Computed values

* Ba2Te3 (space group I41/amd, No. 141): r²SCAN+rVV10 g(E_F) 0.65 per eV per atom
* Co2B(101)/AlN(10-10): r²SCAN+rVV10 with HSE06 band edges (remark: this method failed a lab check: a barrier's change between two metals on one substrate) electron Schottky barrier 2.96 eV, hole Schottky barrier 2.69 eV
* Y2AuSi2 (space group P4/mbm, No. 127), (100) surface, 13.6 Å thick layer: v2-sregTM WF 3.09 eV
* ZrBr2I2 (space group C2/c): HSE06+D3 calculated band gap 3.20 eV